Simulation summary

* Ba$_{2}$As (space group Fm$\bar{3}$m, No. 225): DFT (PBEsol) conventional cell volume (Z = 4) 460.6 Å³
* CrFeAs$_{2}$ (space group P2$_{1}$/m, No. 11): DFT (r2SCAN) unit-cell volume (Z = 2) 124.1 Å³
* Cu$_{2}$Al$_{2}$Te$_{3}$Se (space group C2, No. 5): SOGGA volume of the conventional unit cell (16 atoms) 402.0 Å³, volume per atom 25.13 Å³
* CdZn$_{3}$O$_{4}$ (space group P3m1, No. 156): AM05 cell volume 103.4 Å³, number of formula units Z 1
* Cr$_{3}$V$_{2}$O$_{10}$ (space group P2$_{1}$/c, No. 14): r2SCAN+U unit cell volume 293.1 Å³, number of formula units Z 2, volume per atom 9.770 Å³
* Pt$_{2}$AgZn (space group Pmmm, No. 47): HSEsol+SOC cell volume (Z = 1) 59.30 Å³
* Sc$_{5}$Ga$_{3}$ (space group P6$_{3}$/mcm, No. 193): DFT (r2SCAN) unit cell volume 336.9 Å³, number of atoms in the cell 16
* Nb$_{7}$Cu (space group P4/mmm, No. 123): DFT (PBEsol) conventional cell volume (Z = 1) 135.1 Å³
* NpCuPO (space group P4/nmm): PET-OMat-S (machine-learned potential) volume of the conventional unit cell 116.3 Å³, number of atoms in the cell 8
* Pb$_{2}$SSe (space group R$\bar{3}$m, No. 166): PET-OMat-S (machine-learned potential) unit cell volume (hexagonal axes, 12 atoms) 342.2 Å³
* BaHfP$_{2}$ (space group C2/m, No. 12): PET-OMat-S (machine-learned potential) unit cell volume (Z = 2) 197.8 Å³
* CoCu (space group P4/mmm, No. 123): PET-OMat-S (machine-learned potential) unit-cell volume (Z = 1) 22.82 Å³, volume per atom 11.41 Å³
* KHgTlCl$_{6}$ (space group P312, No. 149): hybrid DFT (HSE06) conventional cell volume (Z = 1) 282.6 Å³, volume per atom 31.40 Å³
* iron(II) bromide (space group P$\bar{3}$m1, No. 164): r2SCAN+rVV10 unit cell volume 74.79 Å³, number of atoms in the cell 3
* MAX-phase niobium gallium carbide: r2SCAN+rVV10 unit cell volume (Z = 2) 114.8 Å³, volume per atom 14.35 Å³
* Fe$_{2}$P$_{3}$S (space group Pm, No. 6): DFT (r2SCAN) unit-cell volume 78.18 Å³, number of atoms in the cell 6